DFT results

Task: estimate the SevenNet-l3i5 (machine-learned potential) result for CuKO [No. 63].
Answer: cell volume 264.2 Å³ and number of formula units Z 4

Task: estimate the GGA-PBE result for Cs2AgMnCl6 [I4/mmm].
Answer: unit cell volume 591.0 Å³ and number of atoms in the cell 20

Q: What does r²SCAN give for Ag$_{3}$Au$_{8}$In$_{2}$ [No. 65]?
A: The volume of the unit cell is 521.3 Å³ and the number of atoms in the cell is 26.

Q: What does Stillinger-Weber (force field) give for HgTe$_{3}$Zn$_{2}$ [No. 156]?
A: The unit cell volume (6 atoms) is 180.2 Å³.

Q: What does PET-OMat-S (machine-learned potential) give for La6GeTe3S2 [C2/m]?
A: The unit cell volume (Z = 2) is 733.7 Å³ and the volume per atom is 30.57 Å³.

Task: estimate the SevenNet-0 (machine-learned potential) result for SrAl$_{4}$O$_{7}$ (strontium dialuminate) [No. 15].
Answer: volume of the unit cell (48 atoms) 647.5 Å³

Task: estimate the PET-OMat-S (machine-learned potential) result for Al$_{3}$As$_{4}$BiGa$_{2}$ [No. 160].
Answer: volume of the unit cell (hexagonal axes) 763.7 Å³ and number of formula units Z 3

Q: What does GGA-PBEsol give for Mo$_{6}$Ta$_{2}$W [No. 12]?
A: The volume of the conventional unit cell is 284.6 Å³, the number of formula units Z is 2 and the volume per atom is 15.81 Å³.

Task: estimate the r²SCAN result for Ta16CuGa7C4 [R3m].
Answer: volume of the conventional unit cell (hexagonal axes, Z = 3) 1247 Å³

Q: What does MACE-MPA-0 (machine-learned potential) give for Al$_{3}$C$_{6}$Nb$_{4}$ [No. 194]?
A: The unit cell volume (26 atoms) is 297.4 Å³.

Task: estimate the r2SCAN+SOC result for GaMgZn [No. 194].
Answer: volume of the conventional unit cell (6 atoms) 104.3 Å³ and volume per atom 17.39 Å³

Q: What does r²SCAN give for Al$_{3}$BaPd$_{2}$ [No. 191]?
A: The volume of the unit cell is 120.4 Å³, the number of formula units Z is 1 and the volume per atom is 20.07 Å³.

Q: What does r²SCAN give for Be$_{4}$CdTe$_{8}$Zn$_{3}$ [No. 156]?
A: The unit cell volume is 421.3 Å³ and the number of formula units Z is 1.

Q: What does SOGGA11 give for BaCuSn$_{3}$ [No. 107]?
A: The volume of the conventional unit cell (10 atoms) is 284.5 Å³.

Q: What does r²SCAN give for Cr2Ni5Pt [I4/mmm]?
A: The cell volume is 188.3 Å³ and the number of atoms in the cell is 16.

Q: What does PBE+D3(BJ) give for In$_{2}$Sb$_{2}$Se$_{3}$Te$_{3}$ [No. 8]?
A: The conventional cell volume is 567.3 Å³, the number of formula units Z is 2 and the volume per atom is 28.37 Å³.

Task: estimate the GGA-PBE result for CSn$_{3}$ [No. 31].
Answer: conventional cell volume (Z = 2) 207.3 Å³

Q: What does HSE give for wurtz-stannite AgCd$_{2}$GaSe$_{4}$?
A: The cell volume V is 433.5 Å³ and the number of formula units Z is 2.

Q: What does r2SCAN+rVV10 give for YNi4Al [Cmmm]?
A: The unit cell volume is 164.3 Å³ and the number of formula units Z is 2.

Q: What does r²SCAN give for CdPb$_{2}$SnTe$_{4}$ [No. 66]?
A: The cell volume (Z = 4) is 1038 Å³.

Task: estimate the rev-vdW-DF2 result for BrCoI [No. 160].
Answer: conventional cell volume (hexagonal axes) 230.1 Å³ and number of atoms in the cell 9

Task: estimate the DFT-LDA result for wurtzite aluminum nitride [No. 186].
Answer: conventional cell volume (Z = 2) 40.59 Å³

Q: What does GGA-PBEsol give for BiScO$_{3}$ (bismuth scandate) [No. 161]?
A: The conventional cell volume (hexagonal axes) is 404.5 Å³, the number of atoms in the cell is 30 and the volume per atom is 13.48 Å³.

Task: estimate the GGA-PBEsol result for Cu$_{3}$In$_{2}$O$_{6}$Sc [No. 164].
Answer: unit cell volume 159.8 Å³ and number of formula units Z 1

Task: estimate the r²SCAN result for HfMoSi [No. 62].
Answer: conventional cell volume (12 atoms) 197.2 Å³

Q: What does GGA-PBE give for Ni$_{3}$PbS$_{2}$Sn [No. 166]?
A: The unit cell volume (hexagonal axes, 21 atoms) is 370.6 Å³ and the volume per atom is 17.65 Å³.

Task: estimate the GGA-PBEsol result for Ga$_{3}$Ge$_{2}$Sc$_{3}$Zn [No. 189].
Answer: volume of the conventional unit cell (Z = 1) 154.8 Å³ and volume per atom 17.20 Å³

Task: estimate the GGA-PBEsol result for Al$_{2}$LuO$_{6}$Y [No. 14].
Answer: volume of the conventional unit cell 238.0 Å³, number of formula units Z 2 and volume per atom 11.90 Å³

Q: What does PET-MAD-S 1.6+D3(BJ) (machine-learned potential) give for Ga$_{3}$InSe$_{4}$ [No. 10]?
A: The unit cell volume is 411.1 Å³ and the number of formula units Z is 2.

Task: estimate the GGA-PBE result for Cu$_{3}$NPd [No. 221].
Answer: volume of the conventional unit cell (Z = 1) 58.40 Å³

Q: What does PET-OMat-S+D3(BJ) (machine-learned potential) give for CH$_{6}$BF$_{4}$N$_{3}$ [No. 160]?
A: The volume of the unit cell (hexagonal axes) is 420.2 Å³ and the number of formula units Z is 3.

Q: What does r²SCAN give for Ge$_{2}$HfSi [No. 38]?
A: The volume of the conventional unit cell (Z = 4) is 348.6 Å³.